Calculated properties

BiSeO (space group #139) by GGA-PBEsol -> cell volume V (Z = 4) 243.0 Å³, volume per atom 20.25 Å³
La2SeS2 (space group #62) by r²SCAN -> cell volume V 524.2 Å³, number of formula units Z 4
Nb4Pt (space group #69) by GGA-PBEsol -> cell volume V (20 atoms) 338.6 Å³
Cd2Ti2P3Cl3 (space group #12) by SevenNet-0+D3(BJ) (machine-learned potential) -> cell volume V (20 atoms) 385.0 Å³
MgCd4SeTe4 (space group Imm2) by r²SCAN -> cell volume V 672.0 Å³, number of formula units Z 2, volume per atom 33.60 Å³
alpha-MoO3 (space group #62) by rev-vdW-DF2 -> cell volume V (Z = 4) 204.3 Å³, volume per atom 12.77 Å³
Sc2InAl2N5 (space group #71) by SevenNet-l3i5 (machine-learned potential) -> cell volume V (20 atoms) 216.9 Å³
ordered PbS0.25Te0.75 (space group #12) by GGA-PBEsol -> cell volume V 500.6 Å³, number of atoms in the cell 16, volume per atom 31.29 Å³
K3BaSe2Cl (space group #123) by PET-OMat-S (machine-learned potential) -> cell volume V 282.0 Å³, number of formula units Z 1, volume per atom 40.29 Å³
GaAl3N3Sb (space group P3m1) by LDA -> cell volume V 111.7 Å³, number of formula units Z 1, volume per atom 13.96 Å³
Rh4Pt4B (space group I4/mmm) by GGA-PBE -> cell volume V (Z = 2) 255.1 Å³, volume per atom 14.17 Å³
Sn2ZnO3 (space group Pmn21) by HSE -> cell volume V 239.6 Å³, number of atoms in the cell 12
BaSrIn4O8 (space group #6) by GGA-PBEsol -> cell volume V (14 atoms) 212.3 Å³
YHfAu4 (space group #123) by r²SCAN+SOC -> cell volume V 116.1 Å³, number of formula units Z 1, volume per atom 19.35 Å³
LiNbIrIn (space group F-43m) by PET-MAD-S 1.6+D3(BJ) (machine-learned potential) -> cell volume V (Z = 4) 249.9 Å³
RuPtPdNi (space group #47) by PW91 -> cell volume V (4 atoms) 55.91 Å³